Simulation summary

Within r2SCAN meta-GGA, NiP (space group Pbca) is found to have a colour CIELAB (L*) of 77, a colour CIELAB (a*) of 2, a colour CIELAB (b*) of 3 and a colour CIELAB (C*) of 3.
CaCuAl (space group Pnma) was studied in r2SCAN meta-GGA, where its elastic constant (C11) equals 105 GPa, its elastic constant (C12) equals 29.5 GPa, its elastic constant (C13) equals 47.5 GPa, its elastic constant (C22) equals 119 GPa, its elastic constant (C23) equals 48.2 GPa and its elastic constant (C33) equals 81.3 GPa.
Within r2SCAN meta-GGA, Ni12Sn3Sb (space group P4/mmm) is found to have an interband ε2 (3 eV) of 8.7 and an interband ε2 (5 eV) of 9.1.
Within r2SCAN meta-GGA, amorphous Al0.5Mg0.5O0.91N0.23 on 4H-SiC (remark: a learned potential made the glass) is found to have an insulator density of 2.876 g/cm³ and an insulator's optical permittivity of 3.073.
Within HSE06 + SOC, electrons in K3NaCr2O8 (space group P-3m1) (remark: The electrons are so heavy that they may hop rather than move in bands, which the calculation assumes) is found to have a Seebeck coefficient at 600 K (doping 1e+18 per cm³) of -818 μV/K, a Seebeck coefficient at 600 K (doping 1e+19 per cm³) of -620 μV/K, a Seebeck coefficient at 600 K (doping 1e+20 per cm³) of -421 μV/K and a Seebeck coefficient at 600 K (doping 1e+21 per cm³) of -223 μV/K.
Within DFT (PBEsol), Pt7Zn (space group Fm-3m) is found to have a phonon-limited resistivity at 300 K of 9 μΩ cm.
Within PET-MAD-S 1.6 (machine-learned potential), Zr2TiC3 (space group Immm) is found to have an energy of formation of -1.0 eV/atom.
The (100) face of ZrCuSi (space group Pnma) was studied in r2SCAN meta-GGA, where its surface energy equals 2.2 J/m2.
Within r2SCAN+rVV10, K2LiScBr6 (space group Fm-3m) is found to have a mean Bader basin volume (K) of 24.1 Å³, a mean Bader basin volume (Li) of 3.7 Å³, a mean Bader basin volume (Sc) of 10.1 Å³ and a mean Bader basin volume (Br) of 38.6 Å³.
In2AlN3 (space group Cm) was studied in mBJ, where its hole mass (harmonic mean over directions) equals 0.512 m_e.
Within r2SCAN+rVV10, the (102) face of LaCuTe2 (space group Pnma) is found to have a surface energy of 0.4 J/m2.
BaRhIrCu (space group R3m) was studied in r2SCAN meta-GGA, where its field gradient Vzz (Ba) equals -17.8 ×10²¹ V/m², its field gradient's asymmetry (Ba) equals 0.00, its quadrupole coupling size (Ba) equals 101 MHz, its highest NQR line (Ba) equals 50.7 MHz and its field gradient's asymmetry (Rh) equals 0.00.